First-principles data

[DFT-r2SCAN] Ga2AlAs3 [I-4m2]: volume of the conventional unit cell (12 atoms) = 273.6 Å³, volume per atom = 22.80 Å³
[r²SCAN+D3(BJ)-ATM+SOC] krypton [Pm-3n]: volume of the conventional unit cell (8 atoms) = 397.8 Å³
[r²SCAN+rVV10] Pd5As3 (palladium arsenide) [Pmm2]: volume of the conventional unit cell = 260.0 Å³, number of formula units Z = 2
[DFT (LDA)] ordered In0.8Al0.2P [I-4m2]: volume of the conventional unit cell = 480.7 Å³, number of atoms in the cell = 20